Simulation summary

When ordered Ge0.125Si0.875 (#215) is calculated with GW (G0W0 from r2SCAN), the calculated minimum direct energy gap is 1.12 eV, the quasiparticle renormalization factor Z at the VBM is 0.77, the Z(CBM) is 0.79, the calculated E_g^SOC is 1.09 eV and the calculated lowest direct bandgap including spin-orbit interaction is 1.09 eV.

When CaPt3Si2 (calcium platinum silicide) (#12) is calculated with DFT-r2SCAN, the ratio of bulk to shear moduli (K/G) is 2.53, the longitudinal speed of sound is 4.62 km/s, the transverse sound velocity is 2.35 km/s, the average sound velocity is 2.63 km/s, the Debye temp. is 306 K and the minimum lattice contribution to the thermal conductivity is 0.79 W/mK.